r²SCAN+U gives Ca2ZnMnO5 (space group Cmc21) a total spin moment per formula unit of 3.00 μB.
r2SCAN predicts that Sc3Ti4WN8 (space group C2/m) has a total magnetic moment of 0.00 μB per formula unit.
r2SCAN predicts that CsIr2Al9 (space group P6/mmm) has a magnetic moment of 0.00 μB per formula unit.
r²SCAN+rVV10 predicts that AgCoGaO3 (space group Pmn21) (remark: another spin order may be lower) has a net magnetic moment of 3.09 μB/formula unit.
r2SCAN predicts that MoTcRh2 (space group P-6m2) has a total spin moment per formula unit of 0.00 μB.
r2SCAN gives Hf8Zr7SbO32 (space group Cmm2) a total magnetic moment of 0.00 μB per formula unit.
r2SCAN predicts that LiSnVO4 (space group Imma) has a total spin moment per formula unit of 0.00 μB.
r2SCAN gives layered lithium iron(III) oxide (space group R-3m) a magnetic moment of 0.00 μB/formula unit.
r2SCAN predicts that CuZn11Mo12O48 (space group P1) has a total magnetic moment of 1.00 μB/formula unit.
r2SCAN predicts that Cs8SnSb4 (space group Fd-3m) has a total magnetic moment of 0.00 μB/formula unit.
LAK predicts that Ta2CrCo (space group Fm-3m) (remark: another spin order may be lower) has a total magnetic moment of 1.08 μB/formula unit.
r²SCAN+U predicts that VSiF6 (space group P-31c) (remark: the magnetic order is undecided) has a magnetic moment per formula unit of 3.00 μB.
PBE predicts that Ti5Fe4Sb4 (space group R3m) (remark: other calculations of this phase find no net moment) has a magnetic moment of 0.73 μB per formula unit.
HSE06 gives SrSnO3 (strontium stannate) (space group Imma) a net magnetic moment of 0.00 μB/formula unit.
r2SCAN gives YRu2Ge2 (space group I4/mmm) a total magnetic moment of 0.00 μB/formula unit.
PBE gives Yb3SbN (space group Pm-3m) a magnetic moment of 0.00 μB/formula unit.